Simulation summary

[r2SCAN+DMFT at 600 K with a fixed double counting] VFe₂Si [Fm3̄m], double counting: fixed, bands: r2scan, kelvin: 600: magnetic-ion contribution to the states at the poorer edge of the DMFT gap (0 if there is no gap or a wide band sets it) = 0.00 %
[PBEsol+DMFT at 600 K with a fixed double counting] Al₁₅CrTi₁₆ [P4/mmm], double counting: fixed, bands: pbesol, kelvin: 600: magnetic-ion contribution to the states at the poorer edge of the DMFT gap (0 if there is no gap or a wide band sets it) = 0.00 %
[r2SCAN+DMFT at 600 K with a fixed double counting] Cr₂La₃N₆ [I4/mmm], double counting: fixed, bands: r2scan, kelvin: 600: magnetic-ion contribution to the states at the poorer edge of the DMFT gap (0 if there is no gap or a wide band sets it) = 0.00 %
[r2SCAN+DMFT at 600 K with a fixed double counting] Cu₃Pd₃Ni₂ [P4mm], double counting: fixed, bands: r2scan, kelvin: 600: magnetic-ion contribution to the states at the poorer edge of the DMFT gap (0 if there is no gap or a wide band sets it) = 0.00 %
[r2SCAN+DMFT at 600 K] fresnoite-type VBa₂Si₂O₈, double counting: following, kelvin: 600: magnetic-ion contribution to the states at the poorer edge of the DMFT gap (0 if there is no gap or a wide band sets it) = 68 %
[PBEsol+DMFT at 600 K with a fixed double counting] Co2Si [Pnma]: magnetic-ion contribution to the states at the poorer edge of the DMFT gap (0 if there is no gap or a wide band sets it) = 0.00 %, average long-lived magnetic moment of the Co atoms from DMFT = 0.25 Bohr magnetons
[r2SCAN+DMFT at 600 K] Ca2NbO4 [Pbam]: magnetic-ion contribution to the states at the poorer edge of the DMFT gap (0 if there is no gap or a wide band sets it) = 82 %
[r2SCAN+DMFT at 600 K with a fixed double counting] Ga₄Ni₃Sr₃ [R3m]: magnetic-ion contribution to the states at the poorer edge of the DMFT gap (0 if there is no gap or a wide band sets it) = 0.00 %
[r2SCAN+DMFT at 600 K with a fixed double counting] Mn₂YSi₂ [I4/mmm], double counting: fixed, bands: r2scan, kelvin: 600: magnetic-ion contribution to the states at the poorer edge of the DMFT gap (0 if there is no gap or a wide band sets it) = 0.00 %
[r2SCAN+DMFT at 600 K with a fixed double counting] MnReV₂ [Fm3̄m], double counting: fixed, bands: r2scan, kelvin: 600: magnetic-ion contribution to the states at the poorer edge of the DMFT gap (0 if there is no gap or a wide band sets it) = 0.00 %
[r2SCAN+DMFT at 600 K with a fixed double counting] Ir₆MnMo [P6̄m2], double counting: fixed, bands: r2scan, kelvin: 600: magnetic-ion contribution to the states at the poorer edge of the DMFT gap (0 if there is no gap or a wide band sets it) = 0.00 %
[PBEsol+DMFT at 600 K] Ga₂CoO₄ [P4₁22], double counting: following, bands: pbesol, kelvin: 600: magnetic-ion contribution to the states at the poorer edge of the DMFT gap (0 if there is no gap or a wide band sets it) = 0.00 %
[r2SCAN+DMFT at 600 K with a fixed double counting] Sr5Mn2N6 [C2/c]: magnetic-ion contribution to the states at the poorer edge of the DMFT gap (0 if there is no gap or a wide band sets it) = 0.00 %
[PBEsol+DMFT at 600 K with a fixed double counting] Rh₅SrAs₂ [Immm]: magnetic-ion contribution to the states at the poorer edge of the DMFT gap (0 if there is no gap or a wide band sets it) = 0.00 %
[r2SCAN+DMFT at 600 K with a fixed double counting] SrCo2Al9 [P6/mmm]: magnetic-ion contribution to the states at the poorer edge of the DMFT gap (0 if there is no gap or a wide band sets it) = 0.00 %
[r2SCAN+DMFT at 600 K with J = 0.95 eV and a fixed double counting] FeMgGe [P4/nmm], j: 0.95, double counting: fixed, bands: r2scan, kelvin: 600: magnetic-ion contribution to the states at the poorer edge of the DMFT gap (0 if there is no gap or a wide band sets it) = 0.00 %